LiPtF6 (R-3)
functional: r2SCAN meta-GGA
volume of the conventional unit cell (hexagonal axes): 288.0 Å³
number of atoms in the cell: 24

LiRuPb$_{2}$ (No. 225)
functional: PBEsol+SOC
volume of the conventional unit cell (Z = 4): 299.2 Å³
volume per atom: 18.70 Å³

Fe$_{3}$CuPtNi$_{7}$ (No. 47)
functional: HSE06 hybrid DFT
volume of the conventional unit cell: 141.8 Å³
number of formula units Z: 1

CaY$_{2}$SnO$_{6}$ (No. 146)
functional: r2SCAN+rVV10
volume of the conventional unit cell (hexagonal axes): 412.7 Å³
number of atoms in the cell: 30

rubidium zinc fluoride (No. 221)
functional: DFT-LDA
volume of the conventional unit cell (Z = 1): 65.69 Å³

K$_{2}$UTaO$_{6}$ (No. 225)
functional: r2SCAN+U
volume of the conventional unit cell: 572.4 Å³
number of atoms in the cell: 40

CuAu-ordered GaAlAs$_{2}$
functional: r2SCAN+rVV10
volume of the conventional unit cell: 90.64 Å³
number of formula units Z: 1
volume per atom: 22.66 Å³

thallium bismuth telluride (No. 166)
functional: r2SCAN meta-GGA
volume of the conventional unit cell (hexagonal axes): 860.4 Å³
number of atoms in the cell: 24

Rb5PCl2 (P4/mmm)
functional: PET-MAD-S 1.6+D3(BJ) (machine-learned potential)
volume of the conventional unit cell (Z = 1): 356.9 Å³
volume per atom: 44.61 Å³

rhombohedral bismuth (No. 166)
functional: DFT (PBEsol)
volume of the conventional unit cell (hexagonal axes, 6 atoms): 206.6 Å³

Ge$_{2}$Te$_{3}$ (No. 162)
functional: rev-vdW-DF2
volume of the conventional unit cell (10 atoms): 294.2 Å³

KNa$_{2}$PO$_{3}$S (No. 8)
functional: r2SCAN meta-GGA
volume of the conventional unit cell (Z = 2): 262.4 Å³

Mg$_{2}$Sn$_{4}$Se$_{5}$Te (No. 156)
functional: MACE-MPA-0 (machine-learned potential)
volume of the conventional unit cell: 319.4 Å³
number of formula units Z: 1

BiIn$_{4}$Te$_{3}$ (No. 221)
functional: r2SCAN+rVV10
volume of the conventional unit cell (Z = 1): 237.5 Å³

Sr$_{4}$NiTaO$_{8}$ (No. 74)
functional: r2SCAN+U
volume of the conventional unit cell: 775.6 Å³
number of formula units Z: 4

K$_{5}$Ti$_{3}$O$_{6}$F$_{5}$ (No. 4)
functional: r2SCAN+rVV10
volume of the conventional unit cell: 529.7 Å³
number of formula units Z: 2